Calculated properties

the study of doping limits (r²SCAN, against HSE06's band edges) gives orthorhombic gallium monoxide (space group Pbca, #61) a p-type pinning energy relative to the VBM of -0.11 eV and an n-type doping limit below the CBM of -0.56 eV.

the study of doping limits (r²SCAN, against HSE06's band edges) gives monoclinic AlN₃SiSr (space group Cc, #9) a p-type pinning energy relative to the VBM of 0.79 eV, an n-type doping limit below the CBM of 1.52 eV and a lower of the n-type and p-type doping limits of 0.79 eV.

the study of doping limits (r²SCAN, against HSE06's band edges) predicts that monoclinic bismuth stannate (space group Cc, #9) has a p-type pinning energy relative to the VBM of 1.61 eV and an n-type doping limit below the CBM of 0.66 eV.